## Zn2Al2S5 (zinc aluminum sulfide) in P21
DFT (r2SCAN) results
remark: signs depend on the cell's orientation
nonlinear optical coefficient d22: -7.71 pm/V
nonlinear optical coefficient d23: 4.05 pm/V
nonlinear optical coefficient d16: 3.76 pm/V
nonlinear optical coefficient d14: 0.10 pm/V

## tungsten difluoride dioxide in Pmc21
DFT (r2SCAN) results
remark: signs depend on the cell's orientation
nonlinear optical coefficient d33: -12.4 pm/V
nonlinear optical coefficient d31: -0.47 pm/V
nonlinear optical coefficient d32: 0.19 pm/V

## Ca4Al2(CO3)(OH)12·5H2O in P1
DFT (r2SCAN) results
remark: signs depend on the cell's orientation
nonlinear optical coefficient d33: 0.04 pm/V
nonlinear optical coefficient d32: 0.03 pm/V
nonlinear optical coefficient d22: 0.01 pm/V
nonlinear optical coefficient d12: 0.01 pm/V

## lanthanum calcium borate in C2
DFT (r2SCAN) results
remark: signs depend on the cell's orientation
nonlinear optical coefficient d16: 1.24 pm/V
nonlinear optical coefficient d22: -0.84 pm/V
nonlinear optical coefficient d23: -0.37 pm/V
nonlinear optical coefficient d14: -0.05 pm/V